formula; space group; method; remark; result
Sc3SiTe2; No. 71; r²SCAN+rVV10; -; magnetic moment 0.00 μB per formula unit
Tl2SrAs2O7; R-3m; DFT-r2SCAN; -; net moment per formula unit 0.00 μB
Dy3Ge5Li2Mg4; No. 166; DFT-r2SCAN; 4f moments left out; net moment 0.00 μB/formula unit
jacobsite (Fe2MnO4); -; DFT-PBEsol; not the ground state; total spin moment 7.00 μB/formula unit